optB88-vdW predicts that Nb2CN (Imm2) has a density of states N(E) averaged over approximately EF ± 0.4 eV of 0.506 states/eV per atom.